Computed values

Formula & Symmetry & Case & Theory & Remark & Result & observed \\
\hline
Sr4Mg3Ag & P4/mmm & (110) face, film 5.7 angstroms in thickness & PET-OMAD-S (machine-learned potential) & - & surface energy per unit area 0.4 J m⁻² & - \\
BaAu2P4 & Fddd & (001) face, terminated by half a layer of Ba, with 2 P beneath, from the bulk band edges & r²SCAN & - & surface EA 1.9 eV & - \\
Y2Au6Si3 & P-62m & - & r²SCAN & - & bulk resistivity times mean free path along the axis where the product is largest 33.3 ×10⁻¹⁶ Ω m² & - \\
ZrFe2CP & Cmcm & - & r²SCAN with spin–orbit coupling & - & orbital magnetic moment of iron with spins along the b axis 0.047 μ_B & - \\
SnHfO3 & R3m & - & rev-vdW-DF2 & - & conduction-band effective mass 0.41 m₀ & - \\
ZrTaAs & Pnma & - & r²SCAN & - & plasma frequency 3.01 eV; root-mean-square Fermi velocity 3.73 ×10⁵ m/s; ρ·λ 22.1 ×10⁻¹⁶ Ω m²; minimum plasma energy ħω_p 2.69 eV; largest intraband plasma frequency 3.21 eV; best-axis ρλ 19.0 ×10⁻¹⁶ Ω m² & - \\
La2Ag & I4/mmm & - & r²SCAN & - & minimum lanthanum–silver bond distance d_min 3.29 Å & - \\
ScTiCu4In2 & P4/mmm & (101) surface, ending in Cu over Cu and 2 In & r²SCAN & - & electron work function 3.9 eV & - \\
V3Al & P4/mmm & - & MACE-MPA-0 (machine-learned potential) & - & bulk modulus 151 GPa & - \\
KCo(SO4)2 & P-1 & - & r²SCAN+U & - & convex hull distance ΔE_hull 8 meV atom⁻¹; crystal density 3.03 g cm⁻³ & - \\
Ni4Pt4Ga & I4/mmm & - & r²SCAN & - & logarithmic volume derivative of the magnetic moment 1.11; bulk modulus of elasticity 228 GPa & - \\
HfRh4Zn2Si & P4/mmm & - & PBEsol & - & formation energy -0.8 eV atom⁻¹ & - \\
cubic spinel Zn2SiO4 & - & - & r²SCAN+D3(BJ)-ATM & - & static relative permittivity 11 & Zn2SiO4 (willemite, R-3): static permittivity 6.5 (ceramic, microwave frequency, up to 97% dense) \\
ZnPb4Se2Te3 & I-4m2 & - & r²SCAN & - & wavenumber of the lowest-lying optical phonon at the Brillouin zone centre (negative if imaginary) -31.83 cm-1 & - \\
KCuHfF7 & Cmcm & - & r²SCAN+U & - & convex hull distance ΔE_hull 1 meV atom⁻¹; crystal density 5.21 g cm⁻³; heat of formation with spin-orbit effects included -3.275 eV atom⁻¹ & - \\
Ti2Ir5Si & Pbam & - & r²SCAN & - & bulk modulus 295 GPa & - \\
KBa2CoO4 & I4/mmm & - & HSE06 & - & calculated VBM–CBM gap 3.5 eV & - \\
Al(OH)3 & P212121 & free holes & HSE06 with spin–orbit coupling & The holes are so heavy that they may hop rather than move in bands, which the calculation assumes & Seebeck coefficient S at T = 900 K and doping concentration 1e+18 cm⁻³ 912 μV K⁻¹; Seebeck coefficient S at T = 900 K and doping concentration 1e+19 cm⁻³ 714 μV K⁻¹; Seebeck coefficient S at T = 900 K and doping concentration 1e+20 cm⁻³ 515 μV K⁻¹; Seebeck coefficient S at T = 900 K and doping concentration 1e+21 cm⁻³ 318 μV K⁻¹ & - \\
SrCuSi4O10 & P4/ncc & - & r²SCAN & - & convex hull distance ΔE_hull 5 meV atom⁻¹; cohesive energy (E_coh) 6.11 eV atom⁻¹; crystal density 3.30 g cm⁻³ & - \\
K2W2O7 & P21/c & - & r²SCAN & - & Pugh ratio (K/G) 1.85; P-wave velocity V_P 4.23 km/s; v_t 2.37 km/s; mean sound velocity v_m 2.63 km/s; T_D 321 K; theoretical minimum κ_L 0.84 W/mK & - \\
Pt(110) (Fm-3m) deposited on Li2Te(110) (Fm-3m), coincidence cell 3 & - & - & r²SCAN+rVV10 & - & shortest distance across the interface 2.51 Å; interface dipole potential 1.56 eV & - \\
NaPbIn2Br5 & Cmc21 & - & r²SCAN+rVV10 & - & n(Pb 6s) per atom summed over filled states 2.0; band center ε_6s − E_VBM of occupied Pb states -7.40 eV; n(Pb 6p) per atom summed over filled states 1.4; n(In 5s) per atom summed over filled states 1.9; band center ε_5s − E_VBM of occupied In states -2.53 eV; n(In 5p) per atom summed over filled states 0.9 & - \\
Ga2ZrI4Br2 & C2/m & - & r²SCAN+rVV10 & - & convex hull distance ΔE_hull 77 meV atom⁻¹; cohesive energy (E_coh) 3.14 eV atom⁻¹; crystal density 4.48 g cm⁻³; heat of formation with spin-orbit effects included -0.813 eV atom⁻¹ & - \\
HfTi5C5 & C2/m & - & r²SCAN & - & bulk modulus 220 GPa & - \\
Sr2LuBiO6 & C2/m & neutral point defect Bi_Sr, periodic cell with 30 atoms & r²SCAN & - & average outward movement of the atoms coordinating the defect site -0.218 Å; largest host-atom relaxation distance 0.347 Å & - \\
C12H13N2O8V & P-1 & - & r²SCAN+rVV10 & - & convex hull distance ΔE_hull 180 meV atom⁻¹; cohesive energy (E_coh) 5.07 eV atom⁻¹; crystal density 1.77 g cm⁻³ & - \\
MoMn2P12 & C2/c & - & r²SCAN & - & phonon band center 330 cm-1; Debye temperature from the mean lattice vibrational frequency 634 K; widest phononic band gap 21 cm-1; zero-point energy 61.4 meV atom⁻¹; c_V(298 K) 0.520 kJ/(kg K) & - \\
SrCuMgF6 & P-31c & - & r²SCAN & - & formation energy -3.3 eV atom⁻¹ & - \\
Al2Si2O7 & C2/c & - & r²SCAN & - & C46 -1.4 GPa & - \\
Sc2AgGa & Fm-3m & point defect Pt_Ga, 1 of 8 replaced & PBEsol & - & energy of substitution -1.2 eV & - \\
Sr2CaS3 & P-3m1 & - & r²SCAN+rVV10 & - & highest phonon frequency ω_max 320 cm-1; maximum longitudinal phonon frequency at the Gamma point 320 cm-1; phonon band center 176 cm-1; Debye temperature from the mean lattice vibrational frequency 338 K; widest phononic band gap 0 cm-1; zero-point energy 32.7 meV atom⁻¹ & - \\
ScTi4Zn5 & P4/mmm & - & r²SCAN & - & minimum titanium–zinc bond distance d_min 2.72 Å; minimum scandium–zinc bond distance d_min 2.85 Å & - \\